Calculated properties

Q: What does r2SCAN+U shifted to the HSE06 gap give for CoBaSiO4 (P6_3, #173)?
A: The n(E ⊥ c) at 589 nm is 1.77 and the refractive index nc at 589 nm is 1.75.

Q: What does r2SCAN shifted to the HSE06 gap give for Al2GaBiO6 (C2/c, #15)?
A: The n (λ = 589 nm, E at 10° to a) is 1.94, the b-axis refractive index at 589 nm is 1.99 and the index of refraction at 589 nm for light polarized 16° from the c-axis is 2.03.

Task: estimate the r2SCAN+rVV10 shifted to the HSE06 gap result for ghiaraite (CaCl2·4H2O).
Answer: n (λ = 589 nm, E at 41° to a) 1.59, n (λ = 589 nm, E at 44° to b) 1.63 and n (λ = 589 nm, E at 57° to a) 1.63

Q: What does r2SCAN+U shifted to the HSE06 gap give for VTiO4 (P2_1/c, #14)?
A: The refractive index n (λ = 589 nm) is 2.72, the long-wavelength birefringence is 0.037, the Δn at 589 nm is 0.039 and the direct absorption onset at α = 1 μm⁻¹ is 2.41 eV.

Q: What does r2SCAN+rVV10 shifted to the HSE06 gap give for NpLiKBr6 (P-31c, #163)?
A: The n(E ⊥ c) at 589 nm is 1.85 and the refractive index nc at 589 nm is 1.83.

Task: estimate the r2SCAN+rVV10 shifted to the HSE06 gap result for TlCs2HCl6 (I4mm, #107).
Answer: n(E ⊥ c) at 589 nm 1.86 and refractive index nc at 589 nm 1.80

Q: What does r2SCAN+U+rVV10 shifted to the HSE06 gap give for Na3Tl3MnCl8 (R-3m)?
A: The n(E ⊥ c) at 589 nm is 1.84 and the refractive index nc at 589 nm is 1.92.

Q: What does r2SCAN shifted to the HSE06 gap give for Sr3Mn2N4 (Pnna)?
A: The refractive index na at 589 nm is 2.98, the b-axis refractive index at 589 nm is 3.14 and the refractive index nc at 589 nm is 2.56.

Task: estimate the r2SCAN+rVV10 shifted to the HSE06 gap result for Cs3NaIn2Br6 (C2/m).
Answer: index of refraction at 589 nm almost perpendicular to the ab-plane 1.92, b-axis refractive index at 589 nm 1.93 and n (λ = 589 nm, E at 3° to a) 1.94

Q: What does r2SCAN shifted to the HSE06 gap give for SnLa2SrO6 (R3, #146)?
A: The n(E ⊥ c) at 589 nm is 2.00 and the refractive index nc at 589 nm is 1.95.

Task: estimate the r2SCAN+rVV10 shifted to the HSE06 gap result for C16H12CoN2O6 (P2_1/c, #14).
Answer: index of refraction at 589 nm for light polarized 24° from the c-axis 1.51, b-axis refractive index at 589 nm 1.77 and n (λ = 589 nm, E at 29° to a) 2.02

Q: What does r2SCAN shifted to the HSE06 gap give for BaCN2 (R-3m, #166)?
A: The n(E ⊥ c) at 589 nm is 1.65 and the refractive index nc at 589 nm is 2.13.

Q: What does r2SCAN+U shifted to the HSE06 gap give for FeMnY2O6 (P2_1/c, #14)?
A: The index of refraction at 589 nm for light polarized 62° from the c-axis is 2.25, the b-axis refractive index at 589 nm is 2.33 and the n (λ = 589 nm, E at 27° to a) is 2.36.

Task: estimate the r2SCAN shifted to the HSE06 gap result for Y2GeO7C (P-1, #2).
Answer: index of refraction at 589 nm for light polarized 10° from the c-axis 1.77, n (λ = 589 nm, E at 19° to b) 1.84 and n (λ = 589 nm, E nearly ⊥ bc) 1.86

Task: estimate the r2SCAN shifted to the HSE06 gap result for CaGd2B10O19 (C2).
Answer: b-axis refractive index at 589 nm 1.63, n (λ = 589 nm, E at 40° to a) 1.63 and index of refraction at 589 nm for light polarized 42° from the c-axis 1.68

Q: What does r2SCAN+rVV10 shifted to the HSE06 gap give for Rb2N2Se (C2/c, #15)?
A: The n (λ = 589 nm, E at 19° to a) is 2.33, the b-axis refractive index at 589 nm is 2.35 and the index of refraction at 589 nm for light polarized 39° from the c-axis is 2.36.

Task: estimate the r2SCAN shifted to the HSE06 gap result for CuKPO4 (Cmce, #64).
Answer: refractive index na at 589 nm 1.75, b-axis refractive index at 589 nm 1.63 and refractive index nc at 589 nm 1.70

Q: What does r2SCAN+rVV10 shifted to the HSE06 gap give for Pb2InPuBr8 (P2/m)?
A: The index of refraction at 589 nm for light polarized 21° from the c-axis is 2.08, the n (λ = 589 nm, E at 20° to a) is 2.11 and the b-axis refractive index at 589 nm is 2.14.

Q: What does r2SCAN shifted to the HSE06 gap give for ZnCa2BaS4 (Cmcm, #63)?
A: The refractive index na at 589 nm is 2.28, the b-axis refractive index at 589 nm is 2.27 and the refractive index nc at 589 nm is 2.25.

Task: estimate the r2SCAN shifted to the HSE06 gap result for trirutile Li2GeF6.
Answer: n(E ⊥ c) at 589 nm 1.42 and refractive index nc at 589 nm 1.43

Q: What does TM give for Co2PdCuO4 (P2/m, #10) (remark: doubtful)?
A: The refractive index n (λ = 589 nm) is 2.961.

Task: estimate the r2SCAN+rVV10 shifted to the HSE06 gap result for C8H4N8 (P2_1, #4).
Answer: index of refraction at 589 nm for light polarized 16° from the c-axis 1.80, b-axis refractive index at 589 nm 2.00 and n (λ = 589 nm, E at 30° to a) 2.19

Q: What does r2SCAN+rVV10 shifted to the HSE06 gap give for Sr2GeAs2 (P2_1/c, #14)?
A: The n (λ = 589 nm, E at 6° to a) is 2.93, the b-axis refractive index at 589 nm is 3.24 and the index of refraction at 589 nm almost perpendicular to the ab-plane is 4.35.

Task: estimate the r2SCAN shifted to the HSE06 gap result for UBaPO2 (Cmcm, #63).
Answer: refractive index na at 589 nm 3.38, b-axis refractive index at 589 nm 2.54 and refractive index nc at 589 nm 3.26

Task: estimate the r2SCAN+rVV10 shifted to the HSE06 gap result for Pb2HgO6S (P-1, #2).
Answer: n (λ = 589 nm, E at 41° to b) 2.02, index of refraction at 589 nm for light polarized 17° from the c-axis 2.07 and n (λ = 589 nm, E at 11° to a) 2.12

Task: estimate the r2SCAN+rVV10 shifted to the HSE06 gap result for GaSiTe3 (C2/m, #12).
Answer: n (λ = 589 nm, E at 8° to a) 3.34, index of refraction at 589 nm almost perpendicular to the ab-plane 3.89 and b-axis refractive index at 589 nm 3.92

Task: estimate the r2SCAN+rVV10 shifted to the HSE06 gap result for TaRb2SBr5 (I4mm, #107).
Answer: n(E ⊥ c) at 589 nm 2.10 and refractive index nc at 589 nm 2.20

Task: estimate the r2SCAN shifted to the HSE06 gap result for WHfBaN4 (P2_1/m, #11).
Answer: b-axis refractive index at 589 nm 2.46, index of refraction at 589 nm almost perpendicular to the ab-plane 2.51 and n (λ = 589 nm, E at 5° to a) 2.68

Q: What does r2SCAN+rVV10 shifted to the HSE06 gap give for ErPSe4 (P-1, #2)?
A: The index of refraction at 589 nm for light polarized 22° from the c-axis is 2.63, the n (λ = 589 nm, E at 17° to b) is 2.77 and the n (λ = 589 nm, E nearly ⊥ bc) is 2.91.

Q: What does r2SCAN shifted to the HSE06 gap give for triclinic Mo2Ag2O7?
A: The index of refraction at 589 nm for light polarized 40° from the c-axis is 2.40, the n (λ = 589 nm, E at 35° to a) is 2.57 and the n (λ = 589 nm, E at 8° to b) is 2.63.

Q: What does r2SCAN+rVV10 shifted to the HSE06 gap give for CuCsPS3 (P2_1/c, #14)?
A: The index of refraction at 589 nm for light polarized 29° from the c-axis is 2.16, the b-axis refractive index at 589 nm is 2.22 and the n (λ = 589 nm, E at 42° to a) is 2.41.

Task: estimate the r2SCAN+U shifted to the HSE06 gap result for MoHf2O6 (P-1, #2).
Answer: n (λ = 589 nm, E at 31° to b) 2.29, index of refraction at 589 nm for light polarized 15° from the c-axis 2.45 and n (λ = 589 nm, E at 17° to a) 3.06